Simulation summary

r²SCAN+U predicts that Ba2Nd2Co4O11 (barium neodymium cobalt oxide) (space group #10) has an interband contribution to ε2 at 3 eV of 4.6 and an interband contribution to ε2 at 5 eV of 1.4.
r²SCAN predicts that LaY3Ga4 (space group P4/mmm) has an interband contribution to ε2 at 0.5 eV of 4.3, an interband contribution to ε2 at 0.75 eV of 14, an interband contribution to ε2 at 1 eV of 31, an interband contribution to ε2 at 1.25 eV of 44, an interband contribution to ε2 at 1.5 eV of 39 and an interband contribution to ε2 at 2 eV of 30.
r²SCAN+rVV10 gives Bi8Te3 (bismuth telluride) (space group #166) an interband contribution to ε2 at 0.5 eV of 52, an interband contribution to ε2 at 0.75 eV of 42, an interband contribution to ε2 at 1 eV of 39, an interband contribution to ε2 at 1.25 eV of 41, an interband contribution to ε2 at 1.5 eV of 48 and an interband contribution to ε2 at 2 eV of 52.
r²SCAN+rVV10 gives Co2PdTe6 (cobalt palladium telluride) (space group #162) an interband contribution to ε2 at 0.5 eV of 39, an interband contribution to ε2 at 0.75 eV of 28, an interband contribution to ε2 at 1 eV of 30, an interband contribution to ε2 at 1.25 eV of 25, an interband contribution to ε2 at 1.5 eV of 25 and an interband contribution to ε2 at 2 eV of 22.
r²SCAN predicts that the La-Ru-Ga compound LaRuGa (space group #62) has an interband contribution to ε2 at 0.5 eV of 48, an interband contribution to ε2 at 0.75 eV of 38, an interband contribution to ε2 at 1 eV of 30, an interband contribution to ε2 at 1.25 eV of 25, an interband contribution to ε2 at 1.5 eV of 22 and an interband contribution to ε2 at 2 eV of 20.
r²SCAN gives HfRh3B (hafnium rhodium boride) (space group #221) an interband contribution to ε2 at 3 eV of 24 and an interband contribution to ε2 at 5 eV of 13.
r²SCAN predicts that Hf3Ni2Zn (space group P4/mmm) has an interband contribution to ε2 at 0.5 eV of 92, an interband contribution to ε2 at 0.75 eV of 56, an interband contribution to ε2 at 1 eV of 29, an interband contribution to ε2 at 1.25 eV of 19, an interband contribution to ε2 at 1.5 eV of 18 and an interband contribution to ε2 at 2 eV of 15.
r²SCAN gives the La-Pd-Au compound LaPd2Au (space group #123) an interband contribution to ε2 at 3 eV of 15 and an interband contribution to ε2 at 5 eV of 8.8.
r²SCAN gives the La-Ni-Os compound LaNiOs (space group #74) an interband contribution to ε2 at 0.5 eV of 61, an interband contribution to ε2 at 0.75 eV of 54, an interband contribution to ε2 at 1 eV of 43, an interband contribution to ε2 at 1.25 eV of 34, an interband contribution to ε2 at 1.5 eV of 31 and an interband contribution to ε2 at 2 eV of 26.
r²SCAN predicts that Pt5TlAs (platinum thallium arsenide) (space group #123) has an interband contribution to ε2 at 3 eV of 14 and an interband contribution to ε2 at 5 eV of 7.2.
r²SCAN+rVV10 predicts that the Ba-Hg compound Ba2Hg (space group #139) has an interband contribution to ε2 at 3 eV of 4.0 and an interband contribution to ε2 at 5 eV of 2.8.
r²SCAN predicts that the Cu-Zn compound Cu5Zn3 (space group #123) has an interband contribution to ε2 at 0.5 eV of 53, an interband contribution to ε2 at 0.75 eV of 11, an interband contribution to ε2 at 1 eV of 4.5, an interband contribution to ε2 at 1.25 eV of 2.3, an interband contribution to ε2 at 1.5 eV of 1.3 and an interband contribution to ε2 at 2 eV of 0.56.
r²SCAN gives LaIr5P2 (space group Immm) an interband contribution to ε2 at 0.5 eV of 41, an interband contribution to ε2 at 0.75 eV of 21, an interband contribution to ε2 at 1 eV of 20, an interband contribution to ε2 at 1.25 eV of 23, an interband contribution to ε2 at 1.5 eV of 24 and an interband contribution to ε2 at 2 eV of 29.
r²SCAN predicts that ScRuB2 (scandium ruthenium boride) (space group #62) has an interband contribution to ε2 at 0.5 eV of 53, an interband contribution to ε2 at 0.75 eV of 24, an interband contribution to ε2 at 1 eV of 16, an interband contribution to ε2 at 1.25 eV of 22, an interband contribution to ε2 at 1.5 eV of 27 and an interband contribution to ε2 at 2 eV of 22.
r²SCAN predicts that the Mg-Zn-In compound Mg6ZnIn (space group #123) has an interband contribution to ε2 at 3 eV of 5.2 and an interband contribution to ε2 at 5 eV of 0.92.
r²SCAN+rVV10 gives La6P2NTe3 (space group #12) an interband contribution to ε2 at 3 eV of 5.7 and an interband contribution to ε2 at 5 eV of 7.9.
r²SCAN predicts that Ca2Ir3CuSn4 (space group P-4m2) has an interband contribution to ε2 at 3 eV of 8.2 and an interband contribution to ε2 at 5 eV of 6.8.
r²SCAN predicts that the Ag-Al compound Ag3Al7 (space group #2) has an interband contribution to ε2 at 0.5 eV of 123, an interband contribution to ε2 at 0.75 eV of 75, an interband contribution to ε2 at 1 eV of 52, an interband contribution to ε2 at 1.25 eV of 41, an interband contribution to ε2 at 1.5 eV of 36 and an interband contribution to ε2 at 2 eV of 24.
r²SCAN gives Sc2WC3 (space group Pbam) an interband contribution to ε2 at 3 eV of 10 and an interband contribution to ε2 at 5 eV of 8.7.
r²SCAN+rVV10 gives Y3SbSe2 (space group P-3m1) an interband contribution to ε2 at 0.5 eV of 52, an interband contribution to ε2 at 0.75 eV of 15, an interband contribution to ε2 at 1 eV of 6.5, an interband contribution to ε2 at 1.25 eV of 4.3, an interband contribution to ε2 at 1.5 eV of 3.6 and an interband contribution to ε2 at 2 eV of 4.9.
r²SCAN gives the Pd-Cu-Au compound Pd5Cu4Au (space group #123) an interband contribution to ε2 at 0.5 eV of 29, an interband contribution to ε2 at 0.75 eV of 26, an interband contribution to ε2 at 1 eV of 27, an interband contribution to ε2 at 1.25 eV of 26, an interband contribution to ε2 at 1.5 eV of 25 and an interband contribution to ε2 at 2 eV of 18.
r²SCAN gives BaLaPt8B2 (barium lanthanum platinum boride) (space group #191) an interband contribution to ε2 at 3 eV of 16 and an interband contribution to ε2 at 5 eV of 6.6.
r²SCAN predicts that LaPd3O4 (lanthanum palladium oxide) (space group #223) has an interband contribution to ε2 at 0.5 eV of 20, an interband contribution to ε2 at 0.75 eV of 5.2, an interband contribution to ε2 at 1 eV of 6.0, an interband contribution to ε2 at 1.25 eV of 9.2, an interband contribution to ε2 at 1.5 eV of 12 and an interband contribution to ε2 at 2 eV of 7.0.
r²SCAN+U gives SrAmHfTiO6 (space group #216) an interband contribution to ε2 at 3 eV of 1.0 and an interband contribution to ε2 at 5 eV of 5.0.
r²SCAN gives Ag5TeO6 (space group #12) an interband contribution to ε2 at 0.5 eV of 20, an interband contribution to ε2 at 0.75 eV of 13, an interband contribution to ε2 at 1 eV of 4.2, an interband contribution to ε2 at 1.25 eV of 2.7, an interband contribution to ε2 at 1.5 eV of 1.9 and an interband contribution to ε2 at 2 eV of 2.2.
r²SCAN gives Au5InTe (gold indium telluride) (space group #123) an interband contribution to ε2 at 3 eV of 7.8 and an interband contribution to ε2 at 5 eV of 5.6.
r²SCAN predicts that the Zr-Ir-Au compound Zr2Ir2Au (space group #127) has an interband contribution to ε2 at 0.5 eV of 79, an interband contribution to ε2 at 0.75 eV of 54, an interband contribution to ε2 at 1 eV of 33, an interband contribution to ε2 at 1.25 eV of 29, an interband contribution to ε2 at 1.5 eV of 22 and an interband contribution to ε2 at 2 eV of 20.
r²SCAN predicts that the Zn-Ga compound ZnGa5 (space group #123) has an interband contribution to ε2 at 0.5 eV of 160, an interband contribution to ε2 at 0.75 eV of 98, an interband contribution to ε2 at 1 eV of 86, an interband contribution to ε2 at 1.25 eV of 72, an interband contribution to ε2 at 1.5 eV of 46 and an interband contribution to ε2 at 2 eV of 15.
r²SCAN gives Ag2Al5 (space group R-3m) an interband contribution to ε2 at 0.5 eV of 177, an interband contribution to ε2 at 0.75 eV of 123, an interband contribution to ε2 at 1 eV of 71, an interband contribution to ε2 at 1.25 eV of 42, an interband contribution to ε2 at 1.5 eV of 31 and an interband contribution to ε2 at 2 eV of 24.
r²SCAN predicts that SrMg8Zn4 (space group I4/mmm) has an interband contribution to ε2 at 3 eV of 6.9 and an interband contribution to ε2 at 5 eV of 1.6.
r²SCAN predicts that Y3Mg3IrCuAu (space group #174) has an interband contribution to ε2 at 0.5 eV of 81, an interband contribution to ε2 at 0.75 eV of 59, an interband contribution to ε2 at 1 eV of 40, an interband contribution to ε2 at 1.25 eV of 22, an interband contribution to ε2 at 1.5 eV of 19 and an interband contribution to ε2 at 2 eV of 18.
r²SCAN+rVV10 predicts that LaSbTe (space group #62) has an interband contribution to ε2 at 3 eV of 11 and an interband contribution to ε2 at 5 eV of 11.